{"compound": "SnInAu", "space_group": "P4₂/mmc", "method": "LDA", "unit cell volume [Å³]": 139.7, "number of formula units Z": 2}
{"compound": "Ge₂Sn₃Si₃", "space_group": "R3m", "method": "MACE-MPA-0 (machine-learned potential)", "cell volume V (hexagonal axes) [Å³]": 631.2, "number of formula units Z": 3}
{"compound": "HfZrNb2Ga2", "space_group": "I4mm", "method": "PBEsol", "conventional cell volume [Å³]": 218.1, "number of formula units Z": 2}
{"compound": "Ru5Al", "space_group": "P-6m2", "method": "rev-vdW-DF2", "unit cell volume (Z = 1) [Å³]": 81.55}
{"compound": "NbTaScLaO₈", "space_group": "I-4", "method": "SevenNet-l3i5+D3(BJ) (machine-learned potential)", "cell volume V (24 atoms) [Å³]": 301.7, "volume per atom [Å³]": 12.57}
{"compound": "Pt₂RbSe₃", "space_group": "R-3m", "method": "LDA", "volume of the unit cell (hexagonal axes, 36 atoms) [Å³]": 914.9, "volume per atom [Å³]": 25.41}
{"compound": "Mg₂Pd", "space_group": "Fm-3m", "method": "PBEsol", "conventional cell volume [Å³]": 245.9, "number of atoms in the cell": 12}
{"compound": "ScGe₂InTe₅", "space_group": "P3m1", "method": "LDA", "unit cell volume [Å³]": 242.4, "number of atoms in the cell": 9, "volume per atom [Å³]": 26.94}
{"compound": "NaLi3H4", "space_group": "Pm-3m", "method": "r²SCAN+D3(BJ)-ATM", "conventional cell volume [Å³]": 75.78, "number of formula units Z": 1}
{"compound": "Ca₂Si₃O₈", "space_group": "C2/m", "method": "rigid-ion Morse (force field)", "remark": "doubtful: it relaxed to a cell whose proportions differ from the given one's by over 8%", "cell volume V (Z = 2) [Å³]": 296.8}
{"compound": "bcc Mo", "method": "PBEsol", "unit-cell volume (2 atoms) [Å³]": 30.57}
{"compound": "InAuTe₂", "space_group": "R3m", "method": "PBE", "unit-cell volume (hexagonal axes, 12 atoms) [Å³]": 414.8, "volume per atom [Å³]": 34.57}
{"compound": "AlB₃PNAs₂", "space_group": "Cm", "method": "PET-MAD-S 1.6 (machine-learned potential)", "volume of the unit cell [Å³]": 203.2, "number of formula units Z": 2}
{"compound": "B19 PtTi", "method": "r²SCAN", "cell volume V [Å³]": 61.84, "number of atoms in the cell": 4}
{"compound": "pyrite-type NiS₂", "method": "r²SCAN", "unit cell volume [Å³]": 185.3, "number of formula units Z": 4}
{"compound": "B₆N₅Sb", "space_group": "Amm2", "method": "GFN1-xTB (tight binding)", "unit cell volume [Å³]": 249.5, "number of formula units Z": 2}